DFT results

r2SCAN+rVV10 run on RbAuUTeSe₂ [Cmcm, orthorhombic] finished: U-projected spin moment magnitude from a calculation with spin-orbit coupling = 1.92 Bohr magnetons
r2SCAN run on Cr₂CoIr [P4/mmm, tetragonal] finished: Co-projected spin moment magnitude from a calculation with spin-orbit coupling = 1.21 Bohr magnetons, net spin magnetic moment including spin–orbit interaction = 1.03 μB per formula unit
r2SCAN run on Co2HfSi [Fm-3m] finished: Co-projected spin moment magnitude from a calculation with spin-orbit coupling = 1.18 Bohr magnetons, net spin magnetic moment including spin–orbit interaction = 2.00 μB per formula unit
r2SCAN run on Tl₂CrPuS₄ [P2/m, monoclinic] finished: Cr-projected spin moment magnitude from a calculation with spin-orbit coupling = 3.02 Bohr magnetons, Pu-projected spin moment magnitude from a calculation with spin-orbit coupling = 4.39 Bohr magnetons, net spin magnetic moment including spin–orbit interaction = 7.83 μB per formula unit
r2SCAN+U run on Tl₂MgVCl₆ [P2₁/c, monoclinic] finished: V-projected spin moment magnitude from a calculation with spin-orbit coupling = 2.51 Bohr magnetons
r2SCAN run on TlBa2Cu2AmO7 [Pmm2] finished: Cu-projected spin moment magnitude from a calculation with spin-orbit coupling = 0.38 Bohr magnetons, Am-projected spin moment magnitude from a calculation with spin-orbit coupling = 5.13 Bohr magnetons
r2SCAN run on Li₇IrO₆ [R3, rhombohedral] finished: Ir-projected spin moment magnitude from a calculation with spin-orbit coupling = 0.72 Bohr magnetons
r2SCAN run on Zr5VSb2 [I4/mcm] finished: V-projected spin moment magnitude from a calculation with spin-orbit coupling = 0.98 Bohr magnetons
r2SCAN+rVV10 run on Cs₂TcICl₅ [I4mm, tetragonal] finished: Tc-projected spin moment magnitude from a calculation with spin-orbit coupling = 2.07 Bohr magnetons
r2SCAN run on MgNi₆Sb [Pmm2, orthorhombic] finished: Ni-projected spin moment magnitude from a calculation with spin-orbit coupling = 0.24 Bohr magnetons
r2SCAN run on ZrFeSn [P-62m, hexagonal] finished: Zr-projected spin moment magnitude from a calculation with spin-orbit coupling = 0.11 Bohr magnetons
r2SCAN+rVV10 run on K3PuZr2Te6 [C2/m] finished: Pu-projected spin moment magnitude from a calculation with spin-orbit coupling = 4.96 Bohr magnetons, Zr-projected spin moment magnitude from a calculation with spin-orbit coupling = 0.50 Bohr magnetons
r2SCAN run on AuRhF₆ [R-3, rhombohedral] finished: Au-projected spin moment magnitude from a calculation with spin-orbit coupling = 0.80 Bohr magnetons, Rh-projected spin moment magnitude from a calculation with spin-orbit coupling = 0.31 Bohr magnetons, net spin magnetic moment including spin–orbit interaction = 1.93 μB per formula unit
r2SCAN run on RbUBS₄ [P2₁/m, monoclinic] finished: U-projected spin moment magnitude from a calculation with spin-orbit coupling = 1.82 Bohr magnetons, net spin magnetic moment including spin–orbit interaction = 1.91 μB per formula unit
r2SCAN run on LaYGaSn [Amm2] finished: Y-projected spin moment magnitude from a calculation with spin-orbit coupling = 0.16 Bohr magnetons
r2SCAN run on TiVW [P4/nmm] finished: Ti-projected spin moment magnitude from a calculation with spin-orbit coupling = 0.45 Bohr magnetons, V-projected spin moment magnitude from a calculation with spin-orbit coupling = 0.16 Bohr magnetons